Calculations on tetragonal Cu5Zn2Si (I4/mmm) with r2SCAN yield an energy above the ground-state hull of 27 meV/atom, an atomization energy per atom of 3.46 eV atom⁻¹, a DOS(EF) of 0.25 per eV per atom, a bare linear specific-heat coefficient γb of 4.72 mJ/(mol K²) and a crystal density of 8.22 g cm⁻³. With r2SCAN, we obtain for tetragonal CoNi2InB (P4/mmm) an energy above the ground-state hull of 107 meV/atom, an atomization energy per atom of 4.65 eV atom⁻¹, a DOS(EF) of 0.42 per eV per atom, a bare linear specific-heat coefficient γb of 4.90 mJ/(mol K²) and a crystal density of 8.62 g cm⁻³. With r2SCAN, we obtain for trigonal Sc2Ni3PtGa2 (P3m1) an energy above the ground-state hull of 47 meV/atom, an atomization energy per atom of 4.88 eV atom⁻¹, a DOS(EF) of 0.68 per eV per atom, a bare linear specific-heat coefficient γb of 12.80 mJ/(mol K²), a crystal density of 8.32 g cm⁻³ and a formation energy per atom including spin-orbit coupling of -0.702 eV atom⁻¹. Calculations on MgCuSb (P63/mmc) with r2SCAN yield an energy above the ground-state hull of 186 meV/atom, an atomization energy per atom of 2.87 eV atom⁻¹, a DOS(EF) of 0.11 per eV per atom, a bare linear specific-heat coefficient γb of 0.75 mJ/(mol K²), a crystal density of 5.69 g cm⁻³ and a formation energy per atom including spin-orbit coupling of -0.150 eV atom⁻¹. Calculations on orthorhombic Cu3MnO6 (Cmmm) with r2SCAN+U yield an energy above the ground-state hull of 162 meV/atom, a DOS(EF) of 0.19 per eV per atom, a bare linear specific-heat coefficient γb of 4.5 mJ/(mol K²) and a crystal density of 5.72 g cm⁻³. With r2SCAN, we obtain for Na3B20 (Cmmm) an energy above the ground-state hull of 0.0 meV/atom, an atomization energy per atom of 5.62 eV atom⁻¹, a DOS(EF) of 0.08 per eV per atom, a bare linear specific-heat coefficient γb of 4.6 mJ/(mol K²) and a crystal density of 2.17 g cm⁻³. Calculations on orthorhombic BaCu2AlSe4 (I222) with r2SCAN+rVV10 yield an energy above the ground-state hull of 92 meV/atom, an atomization energy per atom of 4.09 eV atom⁻¹, a DOS(EF) of 0.48 per eV per atom, a bare linear specific-heat coefficient γb of 9.12 mJ/(mol K²) and a crystal density of 5.19 g cm⁻³. With r2SCAN, we obtain for monoclinic Ba5Ag2Zn5 (C2/m) an energy above the ground-state hull of 68 meV/atom, an atomization energy per atom of 2.11 eV atom⁻¹, a DOS(EF) of 0.68 per eV per atom, a bare linear specific-heat coefficient γb of 19.3 mJ/(mol K²) and a crystal density of 5.19 g cm⁻³. With r2SCAN, we obtain for orthorhombic Ca2ZnAl2 (Immm) an energy above the ground-state hull of 60 meV/atom, an atomization energy per atom of 2.83 eV atom⁻¹, a DOS(EF) of 0.44 per eV per atom, a bare linear specific-heat coefficient γb of 5.15 mJ/(mol K²) and a crystal density of 2.78 g cm⁻³. Calculations on monoclinic La6Ru2Sn (C2/m) with r2SCAN yield an energy above the ground-state hull of 77 meV/atom, an atomization energy per atom of 4.79 eV atom⁻¹, a DOS(EF) of 0.78 per eV per atom, a bare linear specific-heat coefficient γb of 16.56 mJ/(mol K²), a crystal density of 7.23 g cm⁻³ and a formation energy per atom including spin-orbit coupling of -0.404 eV atom⁻¹. Calculations on tetragonal RuRh4Ga5 (P4/mmm) with r2SCAN yield an energy above the ground-state hull of 14 meV/atom, an atomization energy per atom of 4.90 eV atom⁻¹, a DOS(EF) of 0.23 per eV per atom, a bare linear specific-heat coefficient γb of 5.5 mJ/(mol K²) and a crystal density of 10.58 g cm⁻³. Calculations on rhombohedral Au2GeBi (R3m) with r2SCAN yield an energy above the ground-state hull of 140 meV/atom, an atomization energy per atom of 3.12 eV atom⁻¹, a DOS(EF) of 0.46 per eV per atom, a bare linear specific-heat coefficient γb of 4.28 mJ/(mol K²), a crystal density of 12.38 g cm⁻³ and a formation energy per atom including spin-orbit coupling of 0.158 eV atom⁻¹. With r2SCAN, we obtain for Rh2AuSn2 (P4/mbm) an energy above the ground-state hull of 61 meV/atom, an atomization energy per atom of 4.49 eV atom⁻¹, a DOS(EF) of 0.49 per eV per atom, a bare linear specific-heat coefficient γb of 5.80 mJ/(mol K²), a crystal density of 12.09 g cm⁻³ and a formation energy per atom including spin-orbit coupling of -0.319 eV atom⁻¹. With r2SCAN, we obtain for orthorhombic ZrPt2Zn (Pmmn) an energy above the ground-state hull of 0.0 meV/atom, an atomization energy per atom of 5.61 eV atom⁻¹, a DOS(EF) of 0.34 per eV per atom, a bare linear specific-heat coefficient γb of 3.16 mJ/(mol K²), a crystal density of 14.02 g cm⁻³ and a formation energy per atom including spin-orbit coupling of -0.956 eV atom⁻¹. Calculations on TaFeCoSn (F-43m) with r2SCAN yield an energy above the ground-state hull of 114 meV/atom, an atomization energy per atom of 5.23 eV atom⁻¹, a DOS(EF) of 0.24 per eV per atom, a bare linear specific-heat coefficient γb of 2.24 mJ/(mol K²), a crystal density of 11.98 g cm⁻³ and a formation energy per atom including spin-orbit coupling of -0.072 eV atom⁻¹. Calculations on tetragonal Sr2Au4InSn3 (P-4m2) with r2SCAN yield an energy above the ground-state hull of 0.0 meV/atom, an atomization energy per atom of 3.55 eV atom⁻¹, a DOS(EF) of 0.38 per eV per atom, a bare linear specific-heat coefficient γb of 9.1 mJ/(mol K²), a crystal density of 9.53 g cm⁻³ and a formation energy per atom including spin-orbit coupling of -0.619 eV atom⁻¹.